Computed values

hexagonal LaTiGe3 (P63/mmc), free carriers (electrons)
functional: HSE06 + SOC
S (600 K, doping 1e+18 cm⁻³): -14 uV/K
S (600 K, doping 1e+19 cm⁻³): -14 uV/K
S (600 K, doping 1e+20 cm⁻³): -14 uV/K
S (600 K, doping 1e+21 cm⁻³): -16 uV/K

orthorhombic SbSeI (antimony selenide iodide) (Pnma), p-type carriers
functional: r2SCAN + SOC
remark: The undoped crystal's own electrons and holes change the coefficient by 10 μV/K or more up to 10¹⁸ per cm³ at 900 K, and the second set's often at heavier doping and lower temperature too. Those values hang on the gap, and on giving electrons and holes the same relaxation time. r2SCAN usually makes a gap too narrow. HSE06 gives these bands a gap of 1.81 eV
S (600 K, doping 1e+18 cm⁻³): 752 uV/K
S (600 K, doping 1e+19 cm⁻³): 553 uV/K
S (600 K, doping 1e+20 cm⁻³): 355 uV/K
S (600 K, doping 1e+21 cm⁻³): 160 uV/K

monoclinic TaAs2 (tantalum diarsenide) (C2/m), p-type carriers
functional: HSE06 + SOC
S (600 K, doping 1e+18 cm⁻³): -26 uV/K
S (600 K, doping 1e+19 cm⁻³): -20 uV/K
S (600 K, doping 1e+20 cm⁻³): 46 uV/K
S (600 K, doping 1e+21 cm⁻³): 60 uV/K

hexagonal InAl3Te4 (P63mc), p-type carriers
functional: HSE06 + SOC
S (600 K, doping 1e+18 cm⁻³): 485 uV/K
S (600 K, doping 1e+19 cm⁻³): 287 uV/K
S (600 K, doping 1e+21 cm⁻³): 23 uV/K

cubic Sr4Al6O12Te (I-43m), free carriers (electrons)
functional: r2SCAN + SOC
S (600 K, doping 1e+18 cm⁻³): -460 uV/K
S (600 K, doping 1e+19 cm⁻³): -266 uV/K
S (600 K, doping 1e+20 cm⁻³): -102 uV/K

rhombohedral BiSc(BO3)2 (R-3), p-type carriers
functional: HSE06 + SOC
S (600 K, doping 1e+18 cm⁻³): 797 uV/K
S (600 K, doping 1e+19 cm⁻³): 599 uV/K
S (600 K, doping 1e+20 cm⁻³): 401 uV/K
S (600 K, doping 1e+21 cm⁻³): 205 uV/K

trigonal InGeS3 (P-31m), free carriers (electrons)
functional: HSE06 + SOC
S (600 K, doping 1e+18 cm⁻³): -383 uV/K
S (600 K, doping 1e+19 cm⁻³): -195 uV/K
S (600 K, doping 1e+20 cm⁻³): -63 uV/K

monoclinic Mg2Ge2As3P (C2), free carriers (electrons)
functional: r2SCAN + SOC
S (600 K, doping 1e+18 cm⁻³): -628 uV/K
S (600 K, doping 1e+19 cm⁻³): -435 uV/K
S (600 K, doping 1e+20 cm⁻³): -262 uV/K
S (600 K, doping 1e+21 cm⁻³): -118 uV/K

orthorhombic K2NaInP2 (Ibam), free carriers (electrons)
functional: r2SCAN + SOC
S (600 K, doping 1e+18 cm⁻³): -413 uV/K
S (600 K, doping 1e+19 cm⁻³): -235 uV/K
S (600 K, doping 1e+20 cm⁻³): -151 uV/K
S (600 K, doping 1e+21 cm⁻³): -109 uV/K

orthorhombic HfSnS3 (Pnma), p-type carriers
functional: r2SCAN + SOC
remark: The undoped crystal's own electrons and holes change the coefficient by 10 μV/K or more up to 10¹⁸ per cm³ at 900 K, and the second set's often at heavier doping and lower temperature too. Those values hang on the gap, and on giving electrons and holes the same relaxation time. r2SCAN usually makes a gap too narrow. HSE06 gives these bands a gap of 1.67 eV
S (600 K, doping 1e+18 cm⁻³): 590 uV/K
S (600 K, doping 1e+19 cm⁻³): 393 uV/K
S (600 K, doping 1e+20 cm⁻³): 203 uV/K
S (600 K, doping 1e+21 cm⁻³): 56 uV/K

tetragonal ZnHfN2 (I41/amd), p-type carriers
functional: HSE06 + SOC
S (600 K, doping 1e+18 cm⁻³): 649 uV/K
S (600 K, doping 1e+19 cm⁻³): 451 uV/K
S (600 K, doping 1e+20 cm⁻³): 257 uV/K
S (600 K, doping 1e+21 cm⁻³): 89 uV/K

chalcopyrite MgGeSb2, p-type carriers
functional: HSE06 + SOC
S (600 K, doping 1e+18 cm⁻³): 479 uV/K
S (600 K, doping 1e+19 cm⁻³): 292 uV/K
S (600 K, doping 1e+20 cm⁻³): 147 uV/K
S (600 K, doping 1e+21 cm⁻³): 51 uV/K

rhombohedral Mg3WO6 (R-3), free carriers (electrons)
functional: r2SCAN + SOC
remark: The electrons are so heavy that they may hop rather than move in bands, which the calculation assumes
S (600 K, doping 1e+18 cm⁻³): -825 uV/K
S (600 K, doping 1e+19 cm⁻³): -627 uV/K
S (600 K, doping 1e+20 cm⁻³): -428 uV/K
S (600 K, doping 1e+21 cm⁻³): -230 uV/K

monoclinic Bi2MgPtO6 (P21/c), free carriers (electrons)
functional: r2SCAN + SOC
S (600 K, doping 1e+18 cm⁻³): -665 uV/K
S (600 K, doping 1e+19 cm⁻³): -467 uV/K
S (600 K, doping 1e+20 cm⁻³): -273 uV/K
S (600 K, doping 1e+21 cm⁻³): -106 uV/K

BaP2O6 (P212121), holes
functional: r2SCAN + SOC
remark: The holes are so heavy that they may hop rather than move in bands, which the calculation assumes
S (600 K, doping 1e+18 cm⁻³): 793 uV/K
S (600 K, doping 1e+19 cm⁻³): 595 uV/K
S (600 K, doping 1e+20 cm⁻³): 396 uV/K
S (600 K, doping 1e+21 cm⁻³): 196 uV/K

ZrRhSb (F-43m), electrons
functional: HSE06 + SOC
S (600 K, doping 1e+18 cm⁻³): -731 uV/K
S (600 K, doping 1e+19 cm⁻³): -532 uV/K
S (600 K, doping 1e+20 cm⁻³): -335 uV/K
S (600 K, doping 1e+21 cm⁻³): -150 uV/K

monoclinic AsSeS (P21), p-type carriers
functional: HSE06 + SOC
S (600 K, doping 1e+18 cm⁻³): 645 uV/K
S (600 K, doping 1e+19 cm⁻³): 448 uV/K
S (600 K, doping 1e+20 cm⁻³): 260 uV/K
S (600 K, doping 1e+21 cm⁻³): 98 uV/K

CsPO2F2 (Pnma), holes
functional: HSE06 + SOC
remark: The holes are so heavy that they may hop rather than move in bands, which the calculation assumes
S (600 K, doping 1e+18 cm⁻³): 830 uV/K
S (600 K, doping 1e+19 cm⁻³): 632 uV/K
S (600 K, doping 1e+20 cm⁻³): 433 uV/K
S (600 K, doping 1e+21 cm⁻³): 232 uV/K

Co3InSnS2 (R-3m), holes
functional: r2SCAN + SOC
remark: The undoped crystal's own electrons and holes change the coefficient by 10 μV/K or more up to 10¹⁹ per cm³ at 300 K, up to 10²⁰ at 600 K and up to 10²¹ at 900 K, and the second set's often at heavier doping and lower temperature too. Those values hang on the gap, and on giving electrons and holes the same relaxation time. r2SCAN usually makes a gap too narrow. HSE06 gives these bands a gap of 0.62 eV
S (600 K, doping 1e+18 cm⁻³): 73 uV/K
S (600 K, doping 1e+19 cm⁻³): 93 uV/K
S (600 K, doping 1e+20 cm⁻³): 200 uV/K
S (600 K, doping 1e+21 cm⁻³): 118 uV/K

brownmillerite-type C2A, free carriers (electrons)
functional: HSE06 + SOC
S (600 K, doping 1e+18 cm⁻³): -487 uV/K
S (600 K, doping 1e+19 cm⁻³): -292 uV/K
S (600 K, doping 1e+20 cm⁻³): -120 uV/K

Sr2Pb (Pnma), holes
functional: r2SCAN + SOC
remark: The undoped crystal's own electrons and holes change the coefficient by 10 μV/K or more up to 10¹⁹ per cm³ at 600 K and up to 10²⁰ at 900 K, and the second set's often at heavier doping and lower temperature too. Those values, of which some even have their sign reversed, hang on the gap, and on giving electrons and holes the same relaxation time. r2SCAN usually makes a gap too narrow. HSE06 gives these bands a gap of 0.12 eV
S (600 K, doping 1e+18 cm⁻³): -62 uV/K
S (600 K, doping 1e+19 cm⁻³): 297 uV/K
S (600 K, doping 1e+20 cm⁻³): 169 uV/K
S (600 K, doping 1e+21 cm⁻³): 57 uV/K

trigonal Zn2SnF6 (P-31m), p-type carriers
functional: HSE06 + SOC
S (600 K, doping 1e+18 cm⁻³): 662 uV/K
S (600 K, doping 1e+19 cm⁻³): 464 uV/K
S (600 K, doping 1e+20 cm⁻³): 271 uV/K
S (600 K, doping 1e+21 cm⁻³): 113 uV/K

monoclinic Sb2S3 (antimony(III) sulfide) (P21/c), free carriers (electrons)
functional: r2SCAN + SOC
S (600 K, doping 1e+18 cm⁻³): -630 uV/K
S (600 K, doping 1e+19 cm⁻³): -433 uV/K
S (600 K, doping 1e+20 cm⁻³): -246 uV/K
S (600 K, doping 1e+21 cm⁻³): -106 uV/K

tetragonal NdRuAsO (P4/nmm), p-type carriers
functional: HSE06
S (600 K, doping 1e+18 cm⁻³): 2 uV/K
S (600 K, doping 1e+19 cm⁻³): 2 uV/K
S (600 K, doping 1e+20 cm⁻³): 2 uV/K
S (600 K, doping 1e+21 cm⁻³): 1 uV/K